DFT results

Calculations on the (102) facet of molybdenum technetium silicide (MoTc2Si) (P4_2/mmc, no. 131) with DFT-r2SCAN yield a surface formation energy of 2.26 J m-2.

Calculations on the (001) facet of hafnium zirconium nitride (HfZr2N4) (Cmcm, no. 63) (different surface termination) with DFT-r2SCAN (remark: may be polar) yield a surface formation energy of 1.69 J m-2.

With DFT-r2SCAN, we obtain for the (021) facet of calcium vanadium oxide (CaVO3) (C2/m, no. 12) (terminated by 2 O over O) a surface formation energy of 1.05 J m-2.

With DFT-r2SCAN, we obtain for the (001) surface of LaCuSb2 (P4/nmm) a surface formation energy of 0.38 J m-2.

Calculations on the (010) surface of AlWO4 (Cmmm) with r²SCAN+U yield a surface formation energy of 0.94 J m-2.

Calculations on the (11-24) surface of NaAuTe (P63/mmc) with r²SCAN+rVV10 yield a surface formation energy of 0.35 J m-2.

Calculations on the (011) facet of potassium silver molybdenum sulfide (K8Ag2MoS8) (P2/c, no. 13) with DFT-r2SCAN (remark: perhaps lowered by a distortion) yield a surface formation energy of 0.18 J m-2.

With DFT-r2SCAN, we obtain for the (10-10) surface of Ac5Pb3Ge (P63/mcm) a surface formation energy of 0.73 J m-2.